Compound  Symmetry  Theory  F rms displacement from equilibrium along a, ⟨u_a²⟩^(1/2), at 298 K [Å]  Square root of the b-axis mean-square displacement of F at 298 K [Å]  u_rms of F along c at 298 K [Å]
triclinic Bi2ZnF12  P-1  r2SCAN+rVV10  0.135  0.136  0.141